Computed values

Within ensemble Monte Carlo (on r2SCAN's valleys corrected by HSE06, with an input set by hand), ordered CdGa0.5Al0.5SbTe (Pm, no. 6) (bands: hse06, direction: fastest, kelvin: 300, field: 100, length: 50, height: 0.6) (remark: with an input chosen by hand) is found to have a peak electron drift velocity of 1.62 10⁷ cm/s, a field strength at which the electron drift velocity rises to 90% of its maximum of 5.6 kV/cm, an electric field at peak electron drift velocity of 7.8 kV/cm, a (v_peak − vd(2E_peak))/v_peak for electrons of 23 %, an electron drift velocity under an applied field of 100 kV/cm of 0.55 10⁷ cm/s and an average energy per electron in an electric field of 100 kV/cm of 1.258 eV.